Computed values

Calculations on Ti5VGa2 (P-4m2) with r2SCAN + spin-orbit coupling yield a vanadium orbital moment m_orb for S ∥ c of -0.024 μB and an orbital moment of V for a-axis magnetisation of -0.021 μB. Calculations on Ca9O2F14 (P-3) with r2SCAN yield a Frohlich constant for electrons of 3.80, an electron polaron binding energy Ep of 224 meV, a conduction-band polaron mass of 1.5 mₑ and an averaged LO-phonon energy ELO of 56 meV. With r2SCAN+rVV10, we obtain for La3InO6 (Cmc21) a K0 of 123 GPa. With r2SCAN, we obtain for CoB (Pnma) a direction-averaged CLTE at room temperature (full QHA with r2SCAN) of 7.8 ppm/°C and a r²SCAN fraction of the positive part of CTE(300 K) compensated by modes with γi < 0 of 0.00 %. Calculations on the Sn 3d core level of TiSnO4 (I41md) (reference: white tin, in space group 141) with r2SCAN yield an EB measured from E_VBM of 484.55 eV, a shift in binding energy of -0.35 eV, a core-level shift excluding final-state screening of -1.98 eV and a core-level shift due to final-state effects of 1.62 eV. With r2SCAN+U, we obtain for CaLa3Co2O8 (Cm) a net magnetization of 0.0 μ_B/atom. Calculations on Ti3PtN (Pm-3m) with r2SCAN yield a PDOS(EF) of titanium 3d orbitals per eV per atom of Ti of 0.65, a PDOS(EF) of platinum 5d orbitals per eV per atom of Pt of 0.23 and a PDOS(EF) of nitrogen 2p orbitals per eV per atom of N of 0.025. With HSE06, we obtain for Ta2Ir2SnGe (Pm) a computed E_gap of 1.6 eV. Calculations on the 193Ir Mössbauer spectrum of La2IrPd3Ge4 (P4mm) with r2SCAN yield an Ir Mössbauer isomer shift with respect to iridium metal of 0.38 mm/s. Calculations on AgZn(SeO4)2 (C2/m) with r2SCAN yield a net magnetization of 0.0 μ_B/atom. Calculations on W3MoSe2S6 (P3m1) with r2SCAN and r2SCAN+rVV10 yield a refractive index n⊥ for polarisation normal to c of 3.750 and an index of refraction for c-polarized light of 2.408. With SCAN+rVV10, we obtain for Hf_Y (next to 2 C and 1 N) in Y8C3N (R-3m) (12.5% Hf-doped) an electronic density of states near the Fermi level (within about 0.4 eV) of 0.715 states/eV per atom. Calculations on Sr3SnS4 (Pmmm) with r2SCAN+rVV10 shifted to the HSE06 gap yield a computed onset energy in excess of the band gap Eg of 0.23 eV, an optical absorption edge at 10 μm⁻¹ (direct transitions only) of 2.23 eV, a direct absorption coefficient at 589 nm of 0.00 per μm and an ideal solar conversion efficiency of a 0.5 micron thick PV cell without phonon-assisted absorption of 16.3 %. With r2SCAN, we obtain for La4Co2In5 (P2/m) a mean atoms-in-molecules (AIM) basin volume for La of 24.3 Å^3, a mean atoms-in-molecules (AIM) basin volume for Co of 20.4 Å^3 and a mean atoms-in-molecules (AIM) basin volume for In of 31.4 Å^3. With r2SCAN, we obtain for Ta3B2 (P4/mbm) (remark: doubtful: it includes the strain energy of another functional's geometry) an E_f of -0.7 eV/atom. Calculations on Zr2Ag (I4/mmm) with r2SCAN yield a worst-axis resistivity scaling figure of merit ρ0 × λ of 17.8 ×10⁻¹⁶ Ω m².